rhombohedral Sr3MgZn8 [R3m, rhombohedral]; r2SCAN; electronic DOS at the Fermi energy: 0.47 per eV per atom
monoclinic Cs5GeO3(NH)(NH2) [C2/m, monoclinic]; G0W0 with the Bethe-Salpeter equation (from r2SCAN); calculated G0W0+BSE optical gap: 3.21 eV; lowest direct exciton energy (G0W0+BSE): 3.22 eV; calculated exciton binding energy included in the optical gap: 0.71 eV
tetragonal YPd3Ga4 [P4/mmm, tetragonal]; PET-OMat-S (machine-learned potential); frequency of the lowest Γ-point optical mode (negative values denote imaginary frequencies): 56.53 cm^-1
monoclinic CeYb3S6 [P2_1/m, monoclinic]; r2SCAN+rVV10; magnitude of ms(Ce) with SOC: 0.43 μB; magnitude of ms(Yb) with SOC: 0.59 μB; net spin moment μS from a spin-orbit calculation: 1.67 μB per formula unit
tetragonal Ag2AuSiS4 [I-42m, tetragonal]; r2SCAN; Si–S nearest-neighbor distance: 2.13 Å; Au–S nearest-neighbor distance: 2.50 Å; Ag–S nearest-neighbor distance: 2.53 Å
trigonal RbAgReBr6 [P-31c, trigonal]; r2SCAN+rVV10; total magnetic moment per atom: 0.00 μB per atom
hexagonal TiCoGe [P-62m, hexagonal]; r2SCAN; maximum spin moment within an atomic sphere: 1.17 μB
monoclinic Ba3Al2Sb4 [C2/c, monoclinic]; HSE06; calculated smallest direct gap: 1.26 eV; density: 4.85 g/cm^3; ΔE vs. competing phases: 5 meV per atom